crystal	symmetry	system	method	remark	result	lab value
Ag3AsO4	C2/c	electrons	r2SCAN + spin-orbit coupling	The undoped crystal's own electrons and holes change the coefficient by 10 μV/K or more up to 10¹⁹ per cm³ at 600 K and up to 10¹⁹ at 900 K, and the second set's often at heavier doping and lower temperature too. Those values hang on the gap, and on giving electrons and holes the same relaxation time. r2SCAN usually makes a gap too narrow. HSE06 gives these bands a gap of 1.28 eV	peak thermoelectric power factor per relaxation time at 300 K 3.5 ×10¹⁰ W/(m K² s); peak thermoelectric power factor per relaxation time at 600 K 9.4 ×10¹⁰ W/(m K² s); peak thermoelectric power factor per relaxation time at 900 K 17 ×10¹⁰ W/(m K² s)	-
hexagonal ZrNi<sub>2</sub>Ge	P6<sub>3</sub>/mmc, hexagonal	-	DFT-HSE06	doubtful: it includes the strain energy of another functional's geometry	ΔH<sub>f</sub> -0.68 eV atom⁻¹	-
orthorhombic Cu<sub>2</sub>SnTe<sub>3</sub>	Imm2, orthorhombic	-	r2SCAN+rVV10	-	modulus of elasticity in shear 23.2 GPa; Young's modulus (Y) 61.1 GPa; Poisson coefficient 0.31; mass per unit volume 6.16 g/cm3; hydrostatic bulk modulus 54.5 GPa; universal anisotropy factor A<sub>U</sub> 0.78	Cu2SnTe3 (phase not stated): density = 6.31 g/cm³ (X-ray)
beta-sodium aluminum dioxide	-	n-type carriers	r2SCAN + spin-orbit coupling	-	thermoelectric power at 900 K and a carrier density of 1e+18 cm⁻³ -530 uV/K; thermoelectric power at 900 K and a carrier density of 1e+19 cm⁻³ -334 uV/K; thermoelectric power at 900 K and a carrier density of 1e+20 cm⁻³ -152 uV/K	-
cubic ordered GaAs<sub>0.75</sub>P<sub>0.25</sub>	P-43m, cubic	O-for-P substitution, in the growth that favours it most	r2SCAN with HSE06 band edges	-	midgap formation energy 2.33 eV	-
TlHSO4	P21/m	-	DFT-r2SCAN	-	electric field gradient V<sub>zz</sub> at S -3.88 ×10²¹ V/m²; η of the EFG at S 0.79; magnitude of e²qQ/h at the S site 6.51 MHz; frequency of the uppermost S NQR line 3.58 MHz	-
monoclinic La<sub>2</sub>Si	C2/m, monoclinic	-	DFT-r2SCAN	-	ΔH<sub>f</sub> -0.57 eV atom⁻¹	-
monoclinic CeUO<sub>5</sub>	C2/c, monoclinic	-	DFT-r2SCAN	-	number of electrons in occupied 5d states per Ce atom 1.3; Ce 5d-band center vs. VBM (occupied states) -2.77 eV; number of electrons in occupied 4f states per Ce atom 0.9; Ce 4f-band center vs. VBM (occupied states) -1.43 eV; number of electrons in occupied 6d states per U atom 1.6; U 6d-band center vs. VBM (occupied states) -3.20 eV	-
monoclinic Nb<sub>2</sub>S<sub>5</sub>	C2/m, monoclinic	-	DFT-r2SCAN	-	mass per unit volume 2.734 g/cm3; average nearest-neighbor distance 2.289 angstrom; a-axis length 9.673 angstrom; b lattice parameter 8.351 angstrom; cell length c 6.499 angstrom; cell angle beta (conventional cell) 126.8 degrees	-
P63/mmc Zr(10-10) on R-3m MgCN2(01-12)	-	-	r2SCAN+rVV10	-	minimum atom–atom distance between film and substrate 2.18 angstrom; potential step due to the interface dipole 0.621 eV	-
AlSeI	C2/m	As substituting for Se, 1 in 12	r2SCAN+D3(BJ)	-	a-axis length 15.15 angstrom; b lattice parameter 3.859 angstrom; cell length c 7.200 angstrom; ⟨d⟩ from the doped site to its 3 NNs 2.413 angstrom; relative change in volume per atom -0.370 %	-
HfTi2V6Mn3	Immm	-2.4% biaxial strain in the (001) plane	PET-OMat-S (machine-learned potential)	without LO-TO splitting	ω<sub>max</sub>(Γ) 307 cm⁻¹	-
rhombohedral Ba<sub>2</sub>LaTaSe<sub>6</sub>	R-3, rhombohedral	-	PET-OMat-S (machine-learned potential)	-	volume 31.4 Å³ per atom	-
LaIr4Zn8	I4/mmm	-	DFT-r2SCAN	-	lanthanum 5d density of states at the Fermi energy per eV per lanthanum atom 0.71; lanthanum 4f density of states at the Fermi energy per eV per lanthanum atom 0.048; iridium 5d density of states at the Fermi energy per eV per iridium atom 0.45; zinc 3d density of states at the Fermi energy per eV per zinc atom 0.012	-
orthorhombic Tl<sub>2</sub>ScIO<sub>8</sub>	Cmmm, orthorhombic	-	r2SCAN + spin-orbit coupling	-	magnitude of the valence-band spin splitting 0.00 meV; valence-band linear Rashba/Dresselhaus spin-splitting coefficient 0.00 eV Å; spin splitting of the conduction band 0.00 meV; CB spin-splitting coefficient α 0.00 eV Å	-
tetragonal MgHgCd<sub>2</sub>S<sub>4</sub>	I-42m, tetragonal	In-for-Cd substitution	DFT-HSE06	-	ε(1+/0) − E<sub>v</sub> 2.19 eV; E<sub>c</sub> − ε(1+/0) 0.03 eV	-
MnGaTeO6	C2/c	-	r2SCAN+U	-	volume 10.7 Å³ per atom	-
rhombohedral LiBa<sub>3</sub>OsO<sub>6</sub>	R-3c, rhombohedral	-	DFT-r2SCAN	-	Néel point 70 K; mean-field estimate of the ordering temperature 111 K; Curie–Weiss temperature -109 K; width of the magnon spectrum 20 meV; maximum magnon velocity v<sub>max</sub> 15 km s⁻¹; magnon velocity (minimum) 6.8 km s⁻¹	-
Cs2AgCl2F2	Cmce	-	r2SCAN+rVV10 shifted to the HSE06 gap	-	zero-frequency electronic refractive index 1.78; high-frequency relative permittivity 3.17; index of refraction at 589 nm 1.89; static electronic birefringence 0.126; birefringence (λ = 589 nm) 0.120; photon energy hν at the 1 per micron onset of direct absorption 2.87 eV	-
Ca3Ag3SiP2	P-62m	-	DFT-r2SCAN	-	calcium 3d density of states at the Fermi energy per eV per calcium atom 0.13; silver 4d density of states at the Fermi energy per eV per silver atom 0.096; silicon 3p density of states at the Fermi energy per eV per silicon atom 0.74; phosphorus 3p density of states at the Fermi energy per eV per phosphorus atom 0.24	-
cubic K<sub>4</sub>MgCl<sub>6</sub>	Im-3m, cubic	-	r2SCAN+rVV10	-	volume 30.8 Å³ per atom	-
hexagonal LaPtAs	P-6m2, hexagonal	Ba-for-La substitution, 1 in 12	PET-MAD-S 1.6 (machine-learned potential)	-	substitution energy E<sub>sub</sub> 1.12 eV	-
triclinic C<sub>10</sub>H<sub>16</sub>N<sub>2</sub>S<sub>2</sub>	P-1, triclinic	at 1 GPa	HSE06+D3	-	calculated smallest direct gap 3.500 eV	-
orthorhombic ordered Ga<sub>0.5</sub>Al<sub>0.5</sub>Bi	Pmm2, orthorhombic	-	PET-OMat-S (machine-learned potential)	-	volume 33.8 Å³ per atom	-